Calculated properties

compound & symmetry & method & remark & result \\
\hline
HgMgP₄Sn₂ & I-4 & r2SCAN + SOC & The undoped crystal's own electrons and holes change the coefficient by 10 μV/K or more up to 10¹⁸ per cm³ at 900 K, and the second set's often at heavier doping and lower temperature too. Those values hang on the gap, and on giving electrons and holes the same relaxation time. r2SCAN usually makes a gap too narrow. HSE06 gives these bands a gap of 1.33 eV & Seebeck tensor component Saa at 600 K without doping -559 uV/K; Seebeck tensor component Saa at 900 K without doping -350 uV/K; undoped thermopower at 600 K with ∇T along c -494 uV/K; undoped thermopower at 900 K with ∇T along c -293 uV/K \\
Cd5TeS4 & I-4m2 & r2SCAN + SOC & The undoped crystal's own electrons and holes change the coefficient by 10 μV/K or more up to 10¹⁸ per cm³ at 900 K, and the second set's often at heavier doping and lower temperature too. Those values hang on the gap, and on giving electrons and holes the same relaxation time. r2SCAN usually makes a gap too narrow. HSE06 gives these bands a gap of 1.21 eV & thermopower S (undoped, T = 600 K) -434 uV/K; thermopower S (undoped, T = 900 K) -277 uV/K \\
ordered SnSe₀.₂₅S₀.₇₅ & Pm & HSE06 + SOC & - & intrinsic Seebeck coefficient along the direction of highest electrical conductivity at 600 K -27 uV/K; intrinsic Seebeck coefficient along the direction of highest electrical conductivity at 900 K 41 uV/K; thermoelectric power of the undoped crystal along its second-best conducting axis at 600 K -381 uV/K; thermoelectric power of the undoped crystal along its second-best conducting axis at 900 K -281 uV/K; S (undoped, third-best conducting axis, 600 K) -964 uV/K; S (undoped, third-best conducting axis, 900 K) -735 uV/K \\
In₂SSe₂ & C2/m & r2SCAN + SOC & - & thermopower S (undoped, T = 900 K) -519 uV/K \\
BaCaAg2P2 & P-3m1 & HSE06 + SOC & - & thermopower S (undoped, T = 300 K) 482 uV/K; thermopower S (undoped, T = 600 K) 246 uV/K; thermopower S (undoped, T = 900 K) 166 uV/K \\
CuAlTeS & I212121 & r2SCAN + SOC & The undoped crystal's own electrons and holes change the coefficient by 10 μV/K or more up to 10¹⁸ per cm³ at 900 K, and the second set's often at heavier doping and lower temperature too. Those values hang on the gap, and on giving electrons and holes the same relaxation time. r2SCAN usually makes a gap too narrow. HSE06 gives these bands a gap of 1.65 eV & Seebeck tensor component Saa at 600 K without doping -412 uV/K; Seebeck tensor component Saa at 900 K without doping -288 uV/K; intrinsic Seebeck coefficient along the b axis at 600 K -486 uV/K; intrinsic Seebeck coefficient along the b axis at 900 K -335 uV/K; undoped thermopower at 600 K with ∇T along c -778 uV/K; undoped thermopower at 900 K with ∇T along c -558 uV/K \\
D024 HfPd₃ & P6₃/mmc & HSE06 + SOC & - & thermopower S (undoped, T = 300 K) 1 uV/K; thermopower S (undoped, T = 600 K) 3 uV/K; thermopower S (undoped, T = 900 K) 6 uV/K \\
osmium digermanide (OsGe₂) & C2/m & HSE06 + SOC & - & thermopower S (undoped, T = 300 K) 174 uV/K; thermopower S (undoped, T = 600 K) 99 uV/K; thermopower S (undoped, T = 900 K) 74 uV/K \\
θ-tantalum(III) nitride & - & HSE06 + SOC & - & thermopower S (undoped, T = 300 K) 2 uV/K; thermopower S (undoped, T = 600 K) 30 uV/K; thermopower S (undoped, T = 900 K) 51 uV/K \\